When electron transport in Sr2SnO4 (No. 64) is calculated with r²SCAN+SOC, the Seebeck coefficient at 900 K and a carrier concentration of 1e+18 cm⁻³ is -521 μV K⁻¹, the Seebeck coefficient at 900 K and a carrier concentration of 1e+19 cm⁻³ is -325 μV K⁻¹ and the Seebeck coefficient at 900 K and a carrier concentration of 1e+20 cm⁻³ is -146 μV K⁻¹. When electrons in CaSi2B2O8 (P-1) is calculated with r²SCAN+SOC, the Seebeck coefficient at 900 K and a carrier concentration of 1e+18 cm⁻³ is -671 μV K⁻¹, the Seebeck coefficient at 900 K and a carrier concentration of 1e+19 cm⁻³ is -473 μV K⁻¹, the Seebeck coefficient at 900 K and a carrier concentration of 1e+20 cm⁻³ is -281 μV K⁻¹ and the Seebeck coefficient at 900 K and a carrier concentration of 1e+21 cm⁻³ is -115 μV K⁻¹. We ran r²SCAN+SOC on electron transport in α-ZrNI and found that its Seebeck coefficient at 900 K and a carrier concentration of 1e+18 cm⁻³ is -573 μV K⁻¹, its Seebeck coefficient at 900 K and a carrier concentration of 1e+19 cm⁻³ is -374 μV K⁻¹ and its Seebeck coefficient at 900 K and a carrier concentration of 1e+20 cm⁻³ is -178 μV K⁻¹. We ran r²SCAN+SOC on holes in Ba8HfTi7O24 (I4mm) and found that its Seebeck coefficient at 900 K and a carrier concentration of 1e+18 cm⁻³ is 759 μV K⁻¹, its Seebeck coefficient at 900 K and a carrier concentration of 1e+19 cm⁻³ is 561 μV K⁻¹, its Seebeck coefficient at 900 K and a carrier concentration of 1e+20 cm⁻³ is 363 μV K⁻¹ and its Seebeck coefficient at 900 K and a carrier concentration of 1e+21 cm⁻³ is 170 μV K⁻¹. We ran r²SCAN+SOC on hole carriers in MgHg2S3 (No. 44) (remark: The undoped crystal's own electrons and holes change the coefficient by 10 μV/K or more up to 10¹⁸ per cm³ at 900 K, and the second set's often at heavier doping and lower temperature too. Those values hang on the gap, and on giving electrons and holes the same relaxation time. r2SCAN usually makes a gap too narrow. HSE06 gives these bands a gap of 1.53 eV) and found that its Seebeck coefficient at 900 K and a carrier concentration of 1e+18 cm⁻³ is 640 μV K⁻¹, its Seebeck coefficient at 900 K and a carrier concentration of 1e+19 cm⁻³ is 526 μV K⁻¹, its Seebeck coefficient at 900 K and a carrier concentration of 1e+20 cm⁻³ is 332 μV K⁻¹ and its Seebeck coefficient at 900 K and a carrier concentration of 1e+21 cm⁻³ is 159 μV K⁻¹. We ran HSE06+SOC on holes in BaIn2F8 (C2/m) (remark: The holes are so heavy that they may hop rather than move in bands, which the calculation assumes) and found that its Seebeck coefficient at 900 K and a carrier concentration of 1e+18 cm⁻³ is 819 μV K⁻¹, its Seebeck coefficient at 900 K and a carrier concentration of 1e+19 cm⁻³ is 621 μV K⁻¹, its Seebeck coefficient at 900 K and a carrier concentration of 1e+20 cm⁻³ is 423 μV K⁻¹ and its Seebeck coefficient at 900 K and a carrier concentration of 1e+21 cm⁻³ is 222 μV K⁻¹. When electron transport in Y2Ti2O7 (No. 36) is calculated with r²SCAN+SOC, the Seebeck coefficient at 900 K and a carrier concentration of 1e+18 cm⁻³ is -789 μV K⁻¹, the Seebeck coefficient at 900 K and a carrier concentration of 1e+19 cm⁻³ is -590 μV K⁻¹, the Seebeck coefficient at 900 K and a carrier concentration of 1e+20 cm⁻³ is -391 μV K⁻¹ and the Seebeck coefficient at 900 K and a carrier concentration of 1e+21 cm⁻³ is -188 μV K⁻¹. We ran r²SCAN+SOC on electron transport in Ba3SrTa2O9 (No. 194) and found that its Seebeck coefficient at 900 K and a carrier concentration of 1e+18 cm⁻³ is -770 μV K⁻¹, its Seebeck coefficient at 900 K and a carrier concentration of 1e+19 cm⁻³ is -572 μV K⁻¹, its Seebeck coefficient at 900 K and a carrier concentration of 1e+20 cm⁻³ is -374 μV K⁻¹ and its Seebeck coefficient at 900 K and a carrier concentration of 1e+21 cm⁻³ is -182 μV K⁻¹. When hole carriers in KGaH2 (No. 63) is calculated with r²SCAN+SOC, the Seebeck coefficient at 900 K and a carrier concentration of 1e+18 cm⁻³ is 696 μV K⁻¹, the Seebeck coefficient at 900 K and a carrier concentration of 1e+19 cm⁻³ is 498 μV K⁻¹, the Seebeck coefficient at 900 K and a carrier concentration of 1e+20 cm⁻³ is 298 μV K⁻¹ and the Seebeck coefficient at 900 K and a carrier concentration of 1e+21 cm⁻³ is 86 μV K⁻¹. We ran HSE06+SOC on hole carriers in AgIn3Se5 (No. 1) and found that its Seebeck coefficient at 900 K and a carrier concentration of 1e+18 cm⁻³ is 677 μV K⁻¹, its Seebeck coefficient at 900 K and a carrier concentration of 1e+19 cm⁻³ is 481 μV K⁻¹, its Seebeck coefficient at 900 K and a carrier concentration of 1e+20 cm⁻³ is 291 μV K⁻¹ and its Seebeck coefficient at 900 K and a carrier concentration of 1e+21 cm⁻³ is 130 μV K⁻¹. When electron transport in Cs2SrV4O12 (No. 123) is calculated with HSE06+SOC, the Seebeck coefficient at 900 K and a carrier concentration of 1e+18 cm⁻³ is -770 μV K⁻¹, the Seebeck coefficient at 900 K and a carrier concentration of 1e+19 cm⁻³ is -571 μV K⁻¹, the Seebeck coefficient at 900 K and a carrier concentration of 1e+20 cm⁻³ is -374 μV K⁻¹ and the Seebeck coefficient at 900 K and a carrier concentration of 1e+21 cm⁻³ is -184 μV K⁻¹. We ran r²SCAN+SOC on electron transport in CaAl2Si2 (No. 164) (remark: The undoped crystal's own electrons and holes change the coefficient by 10 μV/K or more up to 10²⁰ per cm³ at 300 K, up to 10²⁰ at 600 K and up to 10²¹ at 900 K, and the second set's often at heavier doping and lower temperature too. Those values hang on the overlap, and on giving electrons and holes the same relaxation time. r2SCAN can close a real gap. HSE06 gives these bands no gap) and found that its Seebeck coefficient at 900 K and a carrier concentration of 1e+18 cm⁻³ is -40 μV K⁻¹, its Seebeck coefficient at 900 K and a carrier concentration of 1e+19 cm⁻³ is -41 μV K⁻¹, its Seebeck coefficient at 900 K and a carrier concentration of 1e+20 cm⁻³ is -50 μV K⁻¹ and its Seebeck coefficient at 900 K and a carrier concentration of 1e+21 cm⁻³ is -70 μV K⁻¹.